When Ca<sub>2</sub>PdAu<sub>3</sub>Ga<sub>4</sub> (P-4m2) is calculated with r2SCAN meta-GGA, the Fermi-level density of states is 0.40 per eV per atom. We ran r2SCAN meta-GGA on La<sub>4</sub>PtCu<sub>3</sub> (Pmm2) and found that its shear modulus is 10.8 GPa, its Young modulus is 30.5 GPa, its Poisson's ratio is 0.41, its density is 7.74 g cm⁻³, its bulk modulus B is 57.6 GPa and its universal elastic anisotropy index is 1.3.